Simulation summary

| Crystal | Symmetry | System | Functional | (+2/+3) CTL above the VBM [eV] | (+2/+3) CTL below the CBM [eV] | (0/+2) CTL above the VBM [eV] | (0/+2) CTL below the CBM [eV] | (-1/0) CTL above the VBM [eV] | (-1/0) CTL below the CBM [eV] |
|---|---|---|---|---|---|---|---|---|---|
| double perovskite MoO6Sr2Zn | I4/m | zinc-on-strontium antisite defect (Zn(Sr)) | DD-RSH-CAM | 1.92 | 2.78 | 2.20 | 2.50 | 3.90 | 0.80 |